First-principles data

PET-OMat-S (machine-learned potential) run on FeIr4 (space group I4/m) (remark: not the ground state) finished: unit-cell volume = 138.0 Å³, number of formula units Z = 2
HSE06 run on La2C2P4ClF (space group Pm) finished: conventional cell volume (Z = 1) = 219.4 Å³, volume per atom = 21.94 Å³
MACE-MPA-0+D3(BJ) (machine-learned potential) run on C5H8NO3PSe (space group P2_1/c) finished: unit-cell volume = 885.0 Å³, number of atoms in the cell = 76
r2SCAN+U run on Ni2Mn3O8 (space group C2/m) finished: volume of the unit cell (Z = 2) = 259.7 Å³, volume per atom = 9.990 Å³
PET-MAD-S 1.6 (machine-learned potential) run on Hf3Zr4C2N5 (space group I4mm) finished: volume of the unit cell (28 atoms) = 341.6 Å³
PBEsol0 run on magnesium scandium selenide (MgSc2Se4) (space group I-4) finished: unit cell volume (14 atoms) = 400.4 Å³, volume per atom = 28.60 Å³
r2SCAN run on Mo-Sn compound MoSn2 (space group Fddd) finished: cell volume V (48 atoms) = 1001 Å³
CHGNet 0.3.0 (machine-learned potential) run on MnS (space group P63/mmc) (remark: not the ground state) finished: cell volume (4 atoms) = 68.71 Å³
LDA run on Cs2BeO2 (space group I4/mmm) finished: volume of the unit cell (Z = 2) = 223.7 Å³, volume per atom = 22.37 Å³
PBE run on Cu2SiTe3 (space group Cc) finished: cell volume V (24 atoms) = 641.5 Å³, volume per atom = 26.73 Å³
r2SCAN run on SiTe3 (space group P41) finished: volume of the conventional unit cell = 557.4 Å³, number of formula units Z = 4
PBEsol run on Rb2LiRhF6 (space group Fm-3m) finished: unit-cell volume (Z = 4) = 551.9 Å³, volume per atom = 13.80 Å³
PBEsol run on Sb4In2SeS7Cl2 (space group P1) finished: unit cell volume (16 atoms) = 354.8 Å³
PBEsol run on LiScZrCoCu2Al3 (space group Pm) finished: cell volume V (9 atoms) = 139.1 Å³
rev-vdW-DF2 run on Ti3SSe5 (space group P3m1) finished: volume of the unit cell (Z = 1) = 188.9 Å³
r2SCAN run on ThS (space group Fm-3m) finished: volume of the unit cell = 187.4 Å³, number of atoms in the cell = 8
SevenNet-0 (machine-learned potential) run on strontium calcium tin sulfide Sr3Ca3SnS8 (space group R-3m) finished: unit cell volume (hexagonal axes) = 1199 Å³, number of atoms in the cell = 45
r2SCAN+rVV10 run on Ca2O(O2) (space group P2/c) finished: unit cell volume = 387.3 Å³, number of formula units Z = 6
SevenNet-0 (machine-learned potential) run on HfZrCoNi (space group Amm2) finished: unit cell volume = 130.7 Å³, number of atoms in the cell = 8
PBEsol run on zinc cadmium tantalum nitride ZnCdTaN3 (space group C2/m) finished: unit cell volume (24 atoms) = 275.6 Å³
PET-MAD-S 1.6 (machine-learned potential) run on hafnium carbide Hf6C5 (space group C2/m) finished: cell volume (22 atoms) = 299.3 Å³
PBEsol run on Co-Pd compound Co3Pd (space group Imm2) finished: cell volume (8 atoms) = 92.48 Å³
PET-OMAD-S+D3(BJ) (machine-learned potential) run on zinc blende gallium nitride finished: unit cell volume = 89.50 Å³, number of atoms in the cell = 8, volume per atom = 11.19 Å³
PET-OMAD-S (machine-learned potential) run on ordered Ba0.5Ca0.5CdBi2 (space group Imma) finished: unit cell volume = 967.4 Å³, number of atoms in the cell = 32, volume per atom = 30.23 Å³